First-principles data

KLuS<sub>2</sub> [R-3m, no. 166], hole transport by HSE06 + spin-orbit coupling -> max. power factor/τ (T = 300 K) 7.1 ×10¹⁰ W/(m K² s), max. power factor/τ (T = 600 K) 20 ×10¹⁰ W/(m K² s), max. power factor/τ (T = 900 K) 34 ×10¹⁰ W/(m K² s)
AgAlSiTe<sub>4</sub> [I-4, no. 82], hole transport by HSE06 + spin-orbit coupling -> peak thermoelectric power factor per relaxation time at room temperature for a thermopower magnitude of 100 μV/K or more 7.4 ×10¹⁰ W/(m K² s)
BaCdSbF [P4/nmm], holes by r2SCAN + spin-orbit coupling (remark: The undoped crystal's own electrons and holes change the coefficient by 10 μV/K or more up to 10¹⁹ per cm³ at 600 K and up to 10¹⁹ at 900 K, and the second set's often at heavier doping and lower temperature too. Those values, of which some even have their sign reversed, hang on the gap, and on giving electrons and holes the same relaxation time. r2SCAN usually makes a gap too narrow. HSE06 gives these bands a gap of 0.65 eV) -> peak thermoelectric power factor per relaxation time at 600 K for a thermopower magnitude of 100 μV/K or more 13 ×10¹⁰ W/(m K² s), peak thermoelectric power factor per relaxation time at 900 K for a thermopower magnitude of 100 μV/K or more 31 ×10¹⁰ W/(m K² s)
N<sub>2</sub>S<sub>2</sub>Sn [C2/m, no. 12], hole transport by HSE06 + spin-orbit coupling -> max. power factor/τ (T = 600 K) 61 ×10¹⁰ W/(m K² s), max. power factor/τ (T = 900 K) 72 ×10¹⁰ W/(m K² s)
anti-Ruddlesden–Popper Bi<sub>2</sub>Ca<sub>4</sub>O, electron transport by HSE06 + spin-orbit coupling -> max. power factor/τ (T = 300 K) 4.9 ×10¹⁰ W/(m K² s), max. power factor/τ (T = 600 K) 17 ×10¹⁰ W/(m K² s), max. power factor/τ (T = 900 K) 33 ×10¹⁰ W/(m K² s)
Sc2Se3 [R-3], holes by r2SCAN + spin-orbit coupling (remark: The undoped crystal's own electrons and holes change the coefficient by 10 μV/K or more up to 10¹⁸ per cm³ at 900 K, and the second set's often at heavier doping and lower temperature too. Those values hang on the gap, and on giving electrons and holes the same relaxation time. r2SCAN usually makes a gap too narrow. HSE06 gives these bands a gap of 1.68 eV) -> peak thermoelectric power factor per relaxation time at room temperature for a thermopower magnitude of 100 μV/K or more 4.3 ×10¹⁰ W/(m K² s)
BaBi<sub>2</sub>Ca<sub>2</sub> [P-3m1, no. 164], hole transport by HSE06 + spin-orbit coupling -> max. power factor/τ (T = 300 K) 7.4 ×10¹⁰ W/(m K² s), max. power factor/τ (T = 600 K) 21 ×10¹⁰ W/(m K² s), max. power factor/τ (T = 900 K) 31 ×10¹⁰ W/(m K² s)
Cd5(BO3)3F [Cm], holes by r2SCAN + spin-orbit coupling (remark: The holes are so heavy that they may hop rather than move in bands, which the calculation assumes) -> max. power factor/τ (T = 300 K) 8.5 ×10¹⁰ W/(m K² s), max. power factor/τ (T = 600 K) 9.2 ×10¹⁰ W/(m K² s), max. power factor/τ (T = 900 K) 9.9 ×10¹⁰ W/(m K² s)
TiP-type AsHf, hole transport by HSE06 + spin-orbit coupling -> max. power factor/τ (T = 300 K) 0.14 ×10¹⁰ W/(m K² s)
AlLi<sub>5</sub>S<sub>4</sub> [P2<sub>1</sub>/m, no. 11], hole transport by r2SCAN + spin-orbit coupling -> max. power factor/τ (T = 300 K) 7.3 ×10¹⁰ W/(m K² s), max. power factor/τ (T = 600 K) 18 ×10¹⁰ W/(m K² s), max. power factor/τ (T = 900 K) 29 ×10¹⁰ W/(m K² s)
Ba2Zn7F18 [P-1], holes by r2SCAN + spin-orbit coupling (remark: The holes are so heavy that they may hop rather than move in bands, which the calculation assumes) -> max. power factor/τ (T = 300 K) 7.8 ×10¹⁰ W/(m K² s), max. power factor/τ (T = 600 K) 9.0 ×10¹⁰ W/(m K² s), max. power factor/τ (T = 900 K) 9.0 ×10¹⁰ W/(m K² s)
Ag3PO4 [Pmn21], holes by r2SCAN + spin-orbit coupling (remark: The undoped crystal's own electrons and holes change the coefficient by 10 μV/K or more up to 10¹⁹ per cm³ at 600 K and up to 10²⁰ at 900 K, and the second set's often at heavier doping and lower temperature too. Those values, of which some even have their sign reversed, hang on the gap, and on giving electrons and holes the same relaxation time. r2SCAN usually makes a gap too narrow. HSE06 gives these bands a gap of 1.85 eV) -> max. power factor/τ (T = 300 K) 15 ×10¹⁰ W/(m K² s), max. power factor/τ (T = 600 K) 24 ×10¹⁰ W/(m K² s), max. power factor/τ (T = 900 K) 26 ×10¹⁰ W/(m K² s)
molybdenite (MoS<sub>2</sub>) [P6<sub>3</sub>/mmc, no. 194], electron transport by HSE06 + spin-orbit coupling -> max. power factor/τ (T = 300 K) 18 ×10¹⁰ W/(m K² s), max. power factor/τ (T = 600 K) 53 ×10¹⁰ W/(m K² s), max. power factor/τ (T = 900 K) 82 ×10¹⁰ W/(m K² s)
AgPt2Se3 [P-3m1], electrons by HSE06 + spin-orbit coupling -> peak thermoelectric power factor per relaxation time at room temperature for a thermopower magnitude of 100 μV/K or more 21 ×10¹⁰ W/(m K² s)
RbSrPO4 [Pnma], electrons in the conduction band by HSE06 + spin-orbit coupling -> max. power factor/τ (T = 300 K) 2.8 ×10¹⁰ W/(m K² s), max. power factor/τ (T = 600 K) 7.6 ×10¹⁰ W/(m K² s), max. power factor/τ (T = 900 K) 14 ×10¹⁰ W/(m K² s)
LaSnF7 [P21/c], holes by r2SCAN + spin-orbit coupling (remark: The holes are so heavy that they may hop rather than move in bands, which the calculation assumes) -> max. power factor/τ (T = 300 K) 3.0 ×10¹⁰ W/(m K² s), max. power factor/τ (T = 600 K) 2.8 ×10¹⁰ W/(m K² s), max. power factor/τ (T = 900 K) 3.2 ×10¹⁰ W/(m K² s)
K<sub>2</sub>O<sub>3</sub>Zr [Pnma, no. 62], electron transport by r2SCAN + spin-orbit coupling -> max. power factor/τ (T = 300 K) 3.1 ×10¹⁰ W/(m K² s), max. power factor/τ (T = 600 K) 8.7 ×10¹⁰ W/(m K² s), max. power factor/τ (T = 900 K) 16 ×10¹⁰ W/(m K² s)
rhombohedral BaCN<sub>2</sub>, hole transport by r2SCAN + spin-orbit coupling -> max. power factor/τ (T = 300 K) 21 ×10¹⁰ W/(m K² s), max. power factor/τ (T = 600 K) 30 ×10¹⁰ W/(m K² s), max. power factor/τ (T = 900 K) 31 ×10¹⁰ W/(m K² s)
Br<sub>4</sub>Li<sub>2</sub>Mg [Cmmm, no. 65], hole transport by r2SCAN + spin-orbit coupling -> max. power factor/τ (T = 300 K) 13 ×10¹⁰ W/(m K² s), max. power factor/τ (T = 600 K) 30 ×10¹⁰ W/(m K² s), max. power factor/τ (T = 900 K) 44 ×10¹⁰ W/(m K² s)
Au<sub>3</sub>Rb<sub>2</sub>Tl [Pmma, no. 51], electron transport by r2SCAN + spin-orbit coupling (remark: The undoped crystal's own electrons and holes change the coefficient by 10 μV/K or more up to 10²⁰ per cm³ at 300 K, up to 10²⁰ at 600 K and up to 10²¹ at 900 K, and the second set's often at heavier doping and lower temperature too. Those values hang on the overlap, and on giving electrons and holes the same relaxation time. r2SCAN can close a real gap. HSE06 gives these bands no gap) -> max. power factor/τ (T = 300 K) 3.9 ×10¹⁰ W/(m K² s), max. power factor/τ (T = 600 K) 11 ×10¹⁰ W/(m K² s), max. power factor/τ (T = 900 K) 19 ×10¹⁰ W/(m K² s)
α-BiClO<sub>3</sub>Se, hole transport by HSE06 + spin-orbit coupling (remark: The holes are so heavy that they may hop rather than move in bands, which the calculation assumes) -> max. power factor/τ (T = 300 K) 6.9 ×10¹⁰ W/(m K² s), max. power factor/τ (T = 600 K) 9.4 ×10¹⁰ W/(m K² s), max. power factor/τ (T = 900 K) 10 ×10¹⁰ W/(m K² s)
MgMo<sub>3</sub>S<sub>4</sub> [P-1, no. 2], hole transport by HSE06 + spin-orbit coupling -> max. power factor/τ (T = 300 K) 12 ×10¹⁰ W/(m K² s), max. power factor/τ (T = 600 K) 19 ×10¹⁰ W/(m K² s), max. power factor/τ (T = 900 K) 23 ×10¹⁰ W/(m K² s)
ordered MgTe<sub>0.5</sub>Se<sub>0.5</sub> [Cm, no. 8], hole transport by r2SCAN + spin-orbit coupling -> max. power factor/τ (T = 300 K) 15 ×10¹⁰ W/(m K² s), max. power factor/τ (T = 600 K) 22 ×10¹⁰ W/(m K² s), max. power factor/τ (T = 900 K) 28 ×10¹⁰ W/(m K² s)
Ba<sub>2</sub>La<sub>2</sub>O<sub>12</sub>W<sub>2</sub>Zn [R-3, no. 148], electron transport by HSE06 + spin-orbit coupling -> max. power factor/τ (T = 300 K) 13 ×10¹⁰ W/(m K² s), max. power factor/τ (T = 600 K) 12 ×10¹⁰ W/(m K² s), max. power factor/τ (T = 900 K) 11 ×10¹⁰ W/(m K² s)